Compound & Space group & Functional & Result \\
\hline
orthorhombic Ag1 Cu1 F8 Sr2 & Fmmm, No. 69 & HSE & unit cell volume (48 atoms) 722.9 Å³ \\
tetragonal In1 Pt2 & I4_1/amd, No. 141 & r²SCAN & unit cell volume (24 atoms) 400.6 Å³ \\